Cs₂MnSnS₄ (No. 70) / r2SCAN+rVV10 / spacing between the uppermost valence band and the next one of like spin: 0.00 eV
IrH₂Br₆ (No. 15) / r2SCAN+rVV10 / spacing between the uppermost valence band and the next one of like spin: 0.13 eV
PdClF₂ (No. 1) / DFT (r2SCAN) / spacing between the uppermost valence band and the next one of like spin: 0.36 eV
Li₂CuPuCl₈ (No. 2) / r2SCAN+rVV10 / spacing between the uppermost valence band and the next one of like spin: 0.00 eV
chromium antimonate (No. 65) / r2SCAN+U / spacing between the uppermost valence band and the next one of like spin: 0.74 eV
Cs₂PbMnBr₆ (No. 164) / r2SCAN+U+rVV10 / spacing between the uppermost valence band and the next one of like spin: 0.01 eV
SnVF₄ (No. 15) / r2SCAN+U / spacing between the uppermost valence band and the next one of like spin: 0.04 eV
CaFe₂O₂(AsO₄)₂ (No. 12) / r2SCAN+U / spacing between the uppermost valence band and the next one of like spin: 0.05 eV
Li₄PbFeO₆ (No. 5) / r2SCAN+U / spacing between the uppermost valence band and the next one of like spin: 0.59 eV
AgGa₄Te₇ (No. 31) / r2SCAN+rVV10 / spacing between the uppermost valence band and the next one of like spin: 0.02 eV
MnScInTe₃ (No. 11) / r2SCAN+rVV10 / spacing between the uppermost valence band and the next one of like spin: 0.42 eV
GdBi₂O₄At (No. 123) / DFT (r2SCAN) / spacing between the uppermost valence band and the next one of like spin: 0.00 eV
TlRu(HF₂)F₄ (No. 1) / DFT (r2SCAN) / spacing between the uppermost valence band and the next one of like spin: 0.65 eV
Ba₂Sr₆MnTi₇O₂₄ (No. 35) / r2SCAN+U / spacing between the uppermost valence band and the next one of like spin: 0.00 eV
C₈H₁₄CuO₁₂ (No. 4) / r2SCAN+rVV10 / spacing between the uppermost valence band and the next one of like spin: 0.00 eV / absolute VBM↑–VBM↓ separation: 0.30 eV
Rb₂NpSe₃ (No. 12) / r2SCAN+rVV10 / spacing between the uppermost valence band and the next one of like spin: 0.07 eV